Simulation summary

SrRhPb intermetallic in No. 12 by r²SCAN -> average partial charge on strontium by Bader partitioning 1.36 e, average partial charge on rhodium by Bader partitioning -0.92 e, average partial charge on lead by Bader partitioning -0.44 e